Computed values

| Formula | Space group | System | Method | Remark | Result |
|---|---|---|---|---|---|
| C12H8Cl2N2O2Os | Pc | - | r2SCAN+rVV10 | - | N 2p electron count per atom (filled states) 3.4; occupied N 2p band center relative to the valence band maximum -5.43 eV; H 1s electron count per atom (filled states) 0.7; occupied H 1s band center relative to the valence band maximum -6.22 eV; Os 5d electron count per atom (filled states) 6.5; occupied Os 5d band center relative to the valence band maximum -2.84 eV |
| KPtAgH6 | P312 | - | HSE06 | - | calculated bandgap energy 3.0 eV |
| Ag₂Zn₃Al₂ | C2/m, no. 12 | - | r2SCAN | - | silver electric field gradient (Vzz) -0.43 ×10²¹ V/m²; EFG asymmetry parameter η at the Ag site 0.63; aluminum electric field gradient (Vzz) 1.21 ×10²¹ V/m²; EFG asymmetry parameter η at the Al site 0.38; unsigned quadrupole coupling constant (QCC) of Al 4.28 MHz; highest-frequency Al NQR line 1.25 MHz |
| monoclinic GaAlO₃ | C2/m, no. 12 | Va_Ga, in the growth that favours it most | r2SCAN with HSE06 band edges | - | formation energy (charge +2, Fermi level at VBM) 3.73 eV; formation energy (charge +1, Fermi level at VBM) 4.79 eV; formation energy (charge 0, Fermi level at VBM) 6.03 eV; formation energy (charge -1, Fermi level at VBM) 7.90 eV; formation energy (charge -2, Fermi level at VBM) 8.74 eV; formation energy (charge -3, Fermi level at VBM) 11.27 eV |
| SrSc2S4 | Pnma | - | HSE06 | - | calculated bandgap energy 2.3 eV |
| LaMgAl₄ | F4̄3m, no. 216 | - | r2SCAN | - | mean density of states in a window of roughly ±0.2 eV centred on EF 0.891 states/eV per atom |
| La₄ScSb₅ | I4/mmm, no. 139 | - | r2SCAN+rVV10 | - | wavelength of the dip in reflectivity 400 nm; reflectivity at the dip 37 % |
| In₁₂SnBi₇ | R3̄, no. 148 | - | r2SCAN+rVV10 | - | nearest-neighbour In–Bi distance 3.09 Å; closest In–In contact distance 3.12 Å; nearest-neighbour Sn–Bi distance 3.19 Å |
| LaY₆In | P4/mmm, no. 123 | - | r2SCAN | - | In 5s electron count per atom (filled states) 1.2; barycentre of the filled part of the In 5s band referenced to the Fermi energy -5.54 eV; In 5p electron count per atom (filled states) 2.6; barycentre of the filled part of the In 5p band referenced to the Fermi energy -1.62 eV |
| C₇H₁₂AgNO₃S | C2, no. 5 | - | r2SCAN+rVV10 | - | electron effective mass parallel to the layers 1.8 m0; me* (DOS) 2.7 m0; effective conduction band density of states (300 K) 1.1e+20 per cm³; energy of the next conduction band above the lowest one 0.28 eV; hole effective mass 3.3 m0; hole effective mass parallel to the layers 2.2 m0 |
| Ba₂Pd(PO₄)₂ | C2/m, no. 12 | - | r2SCAN + spin-orbit coupling | The holes are so heavy that they may hop rather than move in bands, which the calculation assumes | electrical conductivity per relaxation time σ/τ of the undoped material in its most conductive direction at 900 K 0.00041 ×10¹⁸ per Ω m s; second-largest principal value of intrinsic σ/τ at 900 K 3.1e-06 ×10¹⁸ per Ω m s; σ3/τ (undoped, 900 K) 1.4e-06 ×10¹⁸ per Ω m s |
| Ba2MgNbO6 | Fm-3m | - | r2SCAN | - | highest-frequency O NQR line 0.382 MHz |
| NaCrSi₂O₆ pyroxene | - | - | r2SCAN+U | - | electron effective mass in a direction tilted 4 degrees from the a axis 2.1 m0; electron effective mass along b 2.7 m0; electron m* at 4° relative to the a–b plane normal 9.2 m0 |
| Mg₃Cd₃SSe₅ | Cm, no. 8 | Bi_Mg (site 2 of 3), 1 in 9 | r2SCAN | - | cell parameter a 15.70 Å; b-axis lattice constant 4.277 Å; unit cell dimension c 10.22 Å; mean dopant-site bond length (CN = 4) 2.942 Å; volume change per atom 2.313 % |
| CuMo2O7 | P2/c | - | r2SCAN shifted to the HSE06 gap | - | n (E ∥ a, λ = 589 nm) 1.92; index of refraction along b at a wavelength of 589 nm 2.09; refractive index along the c axis at 589 nm 2.15 |
| Ba₃Sr₃Au₄ | Amm2, no. 38 | - | r2SCAN | - | closest Au–Au contact distance 3.27 Å; nearest-neighbour Sr–Au distance 3.27 Å; nearest-neighbour Ba–Au distance 3.42 Å |
| NiB₂O₄ | C2/c, no. 15 | - | r2SCAN+U | - | compression modulus 211 GPa |
| Sr₅Bi₃H | I4/mcm, no. 140 | - | r2SCAN+rVV10 | - | mh (∥ ab) 0.46 m0; hole eff. mass (c direction) 20 m0 |
| BiSiSe3 | R-3 | - | r2SCAN+rVV10 | - | bismuth electric field gradient (Vzz) 7.36 ×10²¹ V/m²; EFG asymmetry parameter η at the Bi site 0.00; unsigned quadrupole coupling constant (QCC) of Bi 75.1 MHz; highest-frequency Bi NQR line 12.5 MHz; silicon electric field gradient (Vzz) -3.15 ×10²¹ V/m²; EFG asymmetry parameter η at the Si site 0.00 |
| Ti₂VNi₉ | P4/mmm, no. 123 | - | r2SCAN | - | E_f -0.3 eV atom⁻¹ |
| Hg₂SiO₄ | Fddd, no. 70 | - | r2SCAN | - | net magnetic moment μ 0.0 Bohr magnetons per atom |
| ScHfRuRh | F-43m | - | r2SCAN | metallic, and in good metals electrons carry most of the heat | Pugh ratio (K/G) 2.14; longitudinal elastic wave velocity (vl) 5.23 km s⁻¹; S-wave velocity VS 2.81 km s⁻¹; mean acoustic wave velocity 3.13 km s⁻¹; Debye temperature 365 K; amorphous limit of the lattice thermal conductivity 0.92 W/m-K |
| Sc₅Hf | Amm2, no. 38 | - | r2SCAN | - | DOS at the Fermi level 1.10 per eV per atom |
| Fe₅Al₂ | R3̄m, no. 166 | - | SevenNet-0 (machine-learned potential) | - | softest optical mode frequency at q = 0 (negative if unstable) 134.4 cm⁻¹ |